Calculated properties

When VF2 [I4/m] is calculated with r²SCAN+U, the cell volume is 367.0 Å³, the number of atoms in the cell is 24 and the volume per atom is 15.29 Å³.
We ran r²SCAN on Au5Cu [P-62m] and found that its cell volume V (Z = 1) is 100.1 Å³.
We ran SevenNet-0 (machine-learned potential) on ScGaAl2As4 [I4/mmm] and found that its unit-cell volume (16 atoms) is 312.8 Å³.
We ran SevenNet-0 (machine-learned potential) on Pb2TiSnO6 [Pmm2] and found that its conventional cell volume is 137.7 Å³, its number of formula units Z is 1 and its volume per atom is 13.77 Å³.
We ran r²SCAN on ScTeH [P-6m2] and found that its conventional cell volume is 50.28 Å³, its number of formula units Z is 1 and its volume per atom is 16.76 Å³.
When HfZrNO [R3m] is calculated with GGA-PBEsol, the volume of the conventional unit cell (hexagonal axes, Z = 3) is 139.4 Å³.
We ran r²SCAN on Pb6CdAuBa2 [Amm2] and found that its unit cell volume (Z = 2) is 656.2 Å³ and its volume per atom is 32.81 Å³.
We ran PET-OMat-S+D3(BJ) (machine-learned potential) on SnCdCu2O4 [P-3m1] and found that its volume of the conventional unit cell (8 atoms) is 103.4 Å³.